## Co2Pd (I4/mmm)
MACE-MPA-0 (machine-learned potential) results
cell volume V: 75.58 Å³
number of formula units Z: 2

## Re2O7 (P212121)
HSE06+D3 results
remark: D3 may have made this false
cell volume V (72 atoms): 1027 Å³
volume per atom: 14.26 Å³

## Cu3Au-type Pt$_{3}$Sn
DFT-r2SCAN results
cell volume V (Z = 1): 65.24 Å³

## AsLi$_{6}$Sb (#187)
PET-OMat-S+D3(BJ) (machine-learned potential) results
cell volume V: 132.1 Å³
number of formula units Z: 1

## Br$_{2}$F$_{8}$Ni (#2)
r2SCAN+rVV10 results
cell volume V: 167.0 Å³
number of formula units Z: 1
volume per atom: 15.18 Å³

## kotoite-type B$_{2}$Co$_{3}$O$_{6}$
r2SCAN+U results
cell volume V (Z = 2): 209.7 Å³

## Zr5Si3B (P63/mcm)
DFT-r2SCAN results
cell volume V (18 atoms): 315.7 Å³

## Cd$_{2}$SSe (#8)
SevenNet-0 (machine-learned potential) results
cell volume V: 673.4 Å³
number of formula units Z: 6